According to LAK, InAlB2As4 (I-42m) has a volume of the conventional unit cell of 318.1 Å³ and a number of formula units Z of 2.
At the r²SCAN0 level, manganese titanate-I shows a volume of the conventional unit cell (hexagonal axes) of 321.3 Å³ and a number of formula units Z of 6.
According to r²SCAN, NiPtZn6 (Fmmm) has a volume of the conventional unit cell (Z = 4) of 430.1 Å³.
At the EAM (force field) level, FeCoNi3 (Cmcm) shows a volume of the conventional unit cell (Z = 4) of 221.8 Å³.
According to HSE, CuAlTe2 (P42/m) has a volume of the conventional unit cell of 275.5 Å³ and a number of atoms in the cell of 8.
According to GGA-PBEsol, AlLuS6Y2 (R3, no. 146) has a volume of the conventional unit cell (hexagonal axes, 30 atoms) of 659.5 Å³.
According to EAM (force field), cubic Laves phase Au2Pb has a volume of the conventional unit cell of 506.3 Å³ and a number of formula units Z of 8.
At the r²SCAN level, La2P3Pd4Sb (P-4m2, no. 115) shows a volume of the conventional unit cell of 192.6 Å³ and a number of formula units Z of 1.
According to r²SCAN, ScZrP2 (I41/amd) has a volume of the conventional unit cell of 297.0 Å³, a number of atoms in the cell of 16 and a volume per atom of 18.56 Å³.
According to r²SCAN, MoVSi2 (P2/m) has a volume of the conventional unit cell (4 atoms) of 54.08 Å³.
At the SevenNet-0 (machine-learned potential) level, Co5CuIn6 (Cmmm, no. 65) shows a volume of the conventional unit cell (Z = 2) of 373.2 Å³.
According to SevenNet-l3i5+D3(BJ) (machine-learned potential), Hg5PbS6 (Pm, no. 6) has a volume of the conventional unit cell (12 atoms) of 316.2 Å³.
At the sX-LDA level, F6InSb (R-3, no. 148) (remark: doubtful: it relaxed to a cell whose proportions differ from the given one's by over 8%) shows a volume of the conventional unit cell (hexagonal axes) of 427.6 Å³ and a number of formula units Z of 3.
At the AM05 level, Cd2BO3F (R-3c) shows a volume of the conventional unit cell (hexagonal axes) of 870.8 Å³ and a number of atoms in the cell of 42.
At the PET-OMAD-S (machine-learned potential) level, AlCu3Te4 (I-42m, no. 121) shows a volume of the conventional unit cell of 411.8 Å³ and a number of formula units Z of 2.
According to HSE, As4Ga4InN (R3m, no. 160) has a volume of the conventional unit cell (hexagonal axes) of 639.0 Å³, a number of atoms in the cell of 30 and a volume per atom of 21.30 Å³.
At the r²SCAN level, BaHfSi3O9 (P-6c2) shows a volume of the conventional unit cell of 397.9 Å³, a number of atoms in the cell of 28 and a volume per atom of 14.21 Å³.
At the r²SCAN level, Cu2ZnSiSe3S (Cm) shows a volume of the conventional unit cell of 323.7 Å³ and a number of formula units Z of 2.
According to r²SCAN, Al5AsGaSb5 (Cm, no. 8) has a volume of the conventional unit cell of 677.3 Å³, a number of atoms in the cell of 24 and a volume per atom of 28.22 Å³.
According to r²SCAN, Au4CaSb2 (R-3m, no. 166) has a volume of the conventional unit cell (hexagonal axes) of 477.7 Å³, a number of formula units Z of 3 and a volume per atom of 22.75 Å³.
At the r²SCAN level, Fe3Si (Pm-3m) shows a volume of the conventional unit cell (Z = 1) of 46.47 Å³.
According to r²SCAN+rVV10, Cu2Se5Ta2 (R-3m, no. 166) has a volume of the conventional unit cell (hexagonal axes, Z = 3) of 523.3 Å³.
According to GGA-PBEsol, CTiZr2 (P6_3/mmc, no. 194) has a volume of the conventional unit cell (8 atoms) of 135.1 Å³ and a volume per atom of 16.89 Å³.
At the r²SCAN+U level, MnCO3 (manganese carbonate) (Pnma, no. 62) shows a volume of the conventional unit cell of 212.8 Å³ and a number of atoms in the cell of 20.
At the DFT-LDA level, In2Ir (Fm-3m, no. 225) shows a volume of the conventional unit cell of 244.7 Å³ and a number of atoms in the cell of 12.
According to r²SCAN+rVV10, O4Sn2W (Pbcn, no. 60) has a volume of the conventional unit cell of 423.4 Å³, a number of formula units Z of 4 and a volume per atom of 15.12 Å³.
According to r²SCAN+rVV10, NiSc2Se5 (P-6m2, no. 187) has a volume of the conventional unit cell of 178.3 Å³ and a number of formula units Z of 1.
According to MACE-MPA-0 (machine-learned potential), Ce3Ni2O6 (I4/mmm) has a volume of the conventional unit cell of 292.5 Å³ and a number of atoms in the cell of 22.
At the GGA-PBE level, Cs2PdHgI6 (I4/mmm) shows a volume of the conventional unit cell (20 atoms) of 897.8 Å³ and a volume per atom of 44.89 Å³.
At the r²SCAN+rVV10 level, GeMn2Se6Ta (P2_1/m, no. 11) shows a volume of the conventional unit cell (40 atoms) of 871.6 Å³.
According to r²SCAN, Zr3TaC2N2 (R-3m) has a volume of the conventional unit cell (hexagonal axes, Z = 3) of 288.9 Å³.
According to r²SCAN, La6P2SbAs3 (Cm) has a volume of the conventional unit cell of 721.1 Å³ and a number of formula units Z of 2.